First-principles data

HfSn2PtSe8 in Cm / rVV10 / cell volume V (Z = 2) 619.2 Å³